First-principles data

Q: What does r2SCAN give for Pd2Au3Bi4 (space group C2/m)?
A: The unit cell volume is 417.6 Å³ and the number of formula units Z is 2.

Task: estimate the r2SCAN result for Fe$_{13}$Si$_{2}$ (space group P$\bar{1}$).
Answer: unit cell volume 172.9 Å³ and number of atoms in the cell 15

Q: What does PET-OMAD-S (machine-learned potential) give for Mg6LuSc (space group P-6m2)?
A: The unit cell volume is 183.3 Å³ and the number of formula units Z is 1.

Q: What does PBEsol give for ordered HTa$_{0.5}$Nb$_{0.5}$O$_{3}$ (space group R3)?
A: The unit cell volume (hexagonal axes, 30 atoms) is 267.2 Å³.